Simulation summary

- BaYZn2 (P4/mmm): DFT-r2SCAN average QTAIM atomic volume of Ba 30.0 Å^3, average QTAIM atomic volume of Y 18.2 Å^3, average QTAIM atomic volume of Zn 30.7 Å^3